First-principles data

## Ce5Gd2O13 (R3m)
r²SCAN shifted to the HSE06 gap results
optical absorption edge at 1 μm⁻¹ (direct transitions only): 3.02 eV
calculated absorption onset energy minus bandgap: 0.27 eV
optical absorption edge at 10 μm⁻¹ (direct transitions only): 3.73 eV
direct optical absorption coefficient α at λ = 589 nm: 0.00 per μm
ideal PCE at 0.5 μm absorber thickness (direct transitions only): 4.1 %

## CuPd9Zr2 (P4/mmm)
r2SCAN results
Bader volume averaged over Zr sites: 12.3 Å^3
Bader volume averaged over Pd sites: 16.5 Å^3
Bader volume averaged over Cu sites: 12.0 Å^3

## PtMg4Y (Pmma)
r2SCAN results
number of electrons per f.u. not assigned to any atom: 0.20

## C4H16B5NO11 (P1)
r²SCAN+rVV10 results
hole mass 2° off the c-axis: 5.4 m0

## Be4Ga2Ge3SiN10 (C2)
r²SCANh results
V/N: 9.4 Å³ per atom

## SrBiCuSe3 (P21/m)
r²SCAN+rVV10 results
Bader volume averaged over Sr sites: 19.4 Å^3
Bader volume averaged over Bi sites: 22.7 Å^3
Bader volume averaged over Cu sites: 14.0 Å^3
Bader volume averaged over Se sites: 33.2 Å^3

## NbSc2Si2 (P4/mbm)
LDA results
V/N: 17.0 Å³ per atom

## NaSrBiSe3 (C2/m)
r2SCAN results
crystal density: 5.43 g/cc
formation energy with respect to competing phases: 15 meV per atom
cohesive energy: 3.47 eV per atom

## Pd4RhMg5 (P4/mmm)
r2SCAN results
mean net atomic charge of Mg from Bader analysis: 1.58 e
mean net atomic charge of Rh from Bader analysis: -1.75 e
mean net atomic charge of Pd from Bader analysis: -1.54 e

## Ta2Ru6B (Fm-3m)
r2SCAN results
V/N: 13.7 Å³ per atom

## P6/mmm ThIr5(11-21) on Fmmm Cs2P3(001)
r²SCAN+rVV10 results
shortest distance across the interface: 2.25 angstrom
interface dipole potential: 3.75 eV

## Sc2MgS4 (Fd-3m), (110)-oriented surface, half a plane of S termination above half a plane of Sc, half a plane of S and MgScS2
r2SCAN results
ESS − EV (filled surface states): 0.34 eV
mean of the two principal surface stresses (tension positive): -0.2 N/m

## Mn2Si2O7 (C2/m)
r²SCAN+U results
logarithmic volume derivative of the magnetic moment: 0.21
bulk modulus: 107 GPa

## ErZrCo2 (P4/mmm)
HSE06 results
density of states within about 0.2 eV of the Fermi energy: 0.353 states/eV per atom
spin polarisation of the electronic states near the Fermi level: 36.43 %
maximum local spin moment: 2.756 μ_B

## FeHg2KCl8 (P-1)
r²SCAN+U+rVV10 results
density-of-states mass of conduction electrons: 14 m0
effective density of states at the conduction band edge at 300 K: 1.3e+21 cm^-3
energy distance to the next-lowest conduction band with the same spin orientation: 0.02 eV
effective mass of a hole (m*h): 3.3 m0
hole density-of-states effective mass: 5.6 m0
Nv at 300 K: 3.3e+20 cm^-3

## Al3CrSc3Ge2 (P-62m)
r2SCAN results
maximum local spin magnetic moment μ_spin within a sphere: 2.77 μ_B

## Ti2MnCu2O8 (C2)
r²SCAN+U results
crystal density: 4.85 g/cc
formation energy with respect to competing phases: 73 meV per atom

## In2Sr3P4 (Pnnm), free carriers (electrons)
HSE06 with spin–orbit coupling results
(S²σ/τ)_max at T = 300 K: 7.6 ×10¹⁰ W/(m K² s)
(S²σ/τ)_max at T = 600 K: 19 ×10¹⁰ W/(m K² s)
(S²σ/τ)_max at T = 900 K: 28 ×10¹⁰ W/(m K² s)

## BeCd2Br6 (C2/c)
r²SCAN+rVV10 results
mean net atomic charge of Cd from Bader analysis: 1.05 e
mean net atomic charge of Be from Bader analysis: 1.69 e
mean net atomic charge of Br from Bader analysis: -0.63 e

## C14H28CdN2O12S2 (P-1)
r²SCAN+rVV10 results
C 2p orbital occupancy per atom: 2.9
occupied C 2p band center relative to the valence band maximum: -4.13 eV
O 2p orbital occupancy per atom: 5.0
occupied O 2p band center relative to the valence band maximum: -3.63 eV
S 3p orbital occupancy per atom: 1.2
occupied S 3p band center relative to the valence band maximum: -6.48 eV

## Mn2MgCs3Cl9 (R3m)
r²SCAN+U+rVV10 results
hull distance: 2 meV per atom
crystal density: 3.47 g/cc

## Ni9ZnO10 (P-1)
r²SCAN+U results
formation energy per atom: -1.27 eV per atom

## C17H18Br2N2O (C2/c)
r²SCAN+rVV10 shifted to the HSE06 gap results
n(0): 1.89
high-frequency dielectric constant: 3.58
n(589 nm): 2.02
optical anisotropy Δn in the long-wavelength limit: 0.527
birefringence at 589 nm: 0.740
Abbe number (νd): 6.2

## VO2(R), +1.5% uniaxial strain along [110]
r2SCAN results
density of states within about 0.2 eV of the Fermi energy: 0.463 states/eV per atom
spin polarisation of the electronic states near the Fermi level: 100 %
maximum local spin moment: 1.146 μ_B
energy difference ΔE with respect to the unstrained lattice: 2.988 meV per atom
tension-positive uniaxial stress: 6.761 GPa